Task: estimate the r2SCAN result for GeHfSi (Cmcm, No. 63).
Answer: absorption cross section per unit volume of a small sphere in water from 400 to 700 nm 9.6 μm²/μm³ and absorption cross section per unit volume of a small sphere in water from 700 to 1350 nm 4.1 μm²/μm³

Q: What does PBEsol give for Ta substituting for Mo in W3MoCrN5 (P3m1) (1 in 4)?
A: The substitution energy E_sub is -1.55 eV.

Task: estimate the r2SCAN+SOC result for CaMg2(PO4)2 (P-3).
Answer: spin splitting of the valence band 0.00 meV, valence-band spin-splitting constant 0.00 eV Å, conduction-electron spin splitting 0.00 meV and conduction-band spin-splitting constant α 0.00 eV Å

Task: estimate the r2SCAN, from the Fermi surface result for Ni6TiW (Pmm2, No. 25).
Answer: average Drude plasma frequency 3.25 eV

Task: estimate the r2SCAN result for IrCu2Ga8 (C2/m).
Answer: average Bader volume of Ir 22.1 Å^3, average Bader volume of Cu 14.4 Å^3 and average Bader volume of Ga 15.9 Å^3

Q: What does r2SCAN give for Hf2Pd2Zr (P4/mbm, No. 127)?
A: The Hf 5d orbital occupancy per atom is 2.9, the centroid of the occupied Hf 5d PDOS (E_F = 0) is -2.24 eV, the Zr 4d orbital occupancy per atom is 3.0, the centroid of the occupied Zr 4d PDOS (E_F = 0) is -1.44 eV, the Pd 4d orbital occupancy per atom is 9.1 and the centroid of the occupied Pd 4d PDOS (E_F = 0) is -4.03 eV.

Task: estimate the HSE06 result for Ba2SrCaC4O12 (Pm).
Answer: E_form -2.36 eV per atom

Task: estimate the HSE06+SOC result for a Hg0.3125Cd0.6875S0.75Se0.25/MgSTe (Te fraction 0.375) heterostructure, strained to Zn0.1875Mg0.8125Se (001).
Answer: conduction-band offset (MgS0.625Te0.375 minus Hg0.3125Cd0.6875S0.75Se0.25) 1.830 eV, valence-band offset (Hg0.3125Cd0.6875S0.75Se0.25 minus MgS0.625Te0.375) -0.355 eV, calculated E_g(Hg0.3125Cd0.6875S0.75Se0.25) 1.251 eV and calculated E_g(MgS0.625Te0.375) 2.725 eV

Task: estimate the r2SCAN result for CaSnN2 (I-42d).
Answer: energy separation ΔE to the next valence band 0.47 eV

Task: estimate the r2SCAN+rVV10 result for Mn2SnS6 (C2/m).
Answer: in-plane m_e* 1.3 m_0, electron effective mass m_n* (density of states) 4.3 m_0, effective DOS N_c (T = 300 K) 2.2e+20 cm^-3, gap to the next-higher conduction band in the same spin channel 0.06 eV, hole eff. mass 1.2 m_0 and in-plane hole effective mass m*_h,∥ 2.7 m_0

Q: What does r2SCAN+rVV10 give for tetragonal AlGaAs2(100) [zincblende (110)] covered by cubic PtAl(110) (remark: this method failed a lab check: work of separation)?
A: The ideal work of separation (W_sep) is 2.14 J/m2.

Task: estimate the HSE06 result for FePtSb2Ti2 (I-42d, No. 122).
Answer: calculated minimum direct energy gap 1.62 eV, calculated fundamental gap including spin–orbit effects 1.55 eV and calculated SOC-corrected minimum direct gap 1.57 eV

Task: estimate the r2SCAN result for the (31-2) surface plane of AsMg2NaS4Y2 (C2/m, No. 12).
Answer: E_vac − E_VBM 4.59 eV

Q: What does r2SCAN+U give for F5MgNi (C2/c, No. 15)?
A: The average nickel spin moment with its induced spin polarisation included is 1 Bohr magnetons.

Task: estimate the r2SCAN+U result for Ca2CoIrO6 (P21/c, No. 14).
Answer: electron effective mass m* 10.00 m_0

Q: What does r2SCAN+rVV10 give for P63/mmc ZrNi3(10-10) on R-3m Bi2Se3(0001)?
A: The shortest interatomic distance across the interface is 2.20 Å and the interface dipole barrier is -0.345 eV.